Formula	Space group	Method	Remark	Net magnetic moment [μB/formula unit]
Ag2 As3 O12 Y1 Zn2	I4_1/acd, #142	r²SCAN	-	0.00
Au1 Co2 Sn2	Pmma, #51	r²SCAN	another spin order may be lower	1.08
orthorhombic LaVO3	-	r²SCAN+rVV10	-	0.00
Cr1 Cs1 Mn1 Se2	I-4m2, #119	r²SCAN	-	0.00
Au1 In1 O5 Pb1	P3m1, #156	r²SCAN+rVV10	-	0.00
Co1 Cu1 Ga1 Zn1	F-43m, #216	MS-PBEl	other calculations of this phase find no net moment	1.44
Co3Zn2Ge2	R-3m	r²SCAN	the magnetic order is undecided	0.6
Ge1 S7 Ta1 W1	P2/m, #10	r²SCAN+rVV10	-	0.00
Hf1 O6 Pt1 Sr2	I4/m, #87	r²SCAN	-	0.00
U2RuGa8	P4/mmm	HSE06	not the ground state; doubtful	5.41
Ca1 O4 Sr1 V1	I4mm, #107	GGA-PBEsol	other calculations of this phase find no net moment	0.83
beta-Mo2N	-	SCAN	-	0.00
C4 Cr1 Ti3	I4/mmm, #139	r²SCAN	-	0.00
Au4 Hf1 V1	P4/mmm, #123	LDA	other calculations of this phase find no net moment	1.60
As1 Se3 Tl3	R3m, #160	r²SCAN	-	0.00
rutile-type CrO2	-	r²SCAN+U	-	2.00
Bi1 Ca1 Pd6	Fm-3m, #225	r²SCAN	-	0.00
Cu3 Mn1 O12 Se4	P-1, #2	r²SCAN+U	-	2.0
Fe5 Ni3 Pt2	P2/m, #10	GGA-PBEsol	another spin order may be lower	15.89
SrMgCr(PO4)2	P-1	r²SCAN	-	0.00
B1 Cl3	P6_3/m, #176	r²SCAN+rVV10	-	0.00
Sr8La4Cu3O6N6	Immm	r²SCAN	-	0.00
K2 O9 V4	C2/m, #12	PBE+U	another spin order may be lower	4.00
FePdNi	Amm2	GGA-PBEsol	another spin order may be lower	3.82